DFT results

GaAl₅PAs₅ (P3m1, trigonal) was studied in GFN1-xTB (tight binding), where its lowest optical phonon frequency at Γ (imaginary shown as negative) equals 34.15 cm^-1.